{"formula": "K3BS3", "sg": "P21/c", "xc": "HSE", "total magnetic moment [μB/formula unit]": 0.00}
{"formula": "Pb3Po2Se", "sg": "P-3m1", "xc": "r2SCAN+rVV10", "magnetic moment [μB/formula unit]": 0.00}
{"formula": "TaWCo3Cu", "sg": "R3m", "xc": "LDA", "magnetic moment per formula unit [μB]": 0.00}
{"formula": "Al5Co2MnPtCu", "sg": "Pm", "xc": "GGA-PBEsol", "remark": "another spin order may be lower", "net magnetic moment [μB per formula unit]": 1.72}
{"formula": "AcSiI", "sg": "P-3m1", "xc": "optB86b-vdW", "magnetic moment per formula unit [μB]": 0.00}
{"formula": "CaCuIn2", "sg": "Cmcm", "xc": "GGA-PBEsol", "magnetic moment per formula unit [μB]": 0.00}
{"formula": "gadolinium sesquioxide", "sg": "No. 206", "xc": "GGA-PBEsol", "magnetic moment [μB/formula unit]": 0.00}
{"formula": "Lu8Y7MoO18(O2)7", "sg": "No. 8", "xc": "r²SCAN", "total spin moment per formula unit [μB]": 3.00}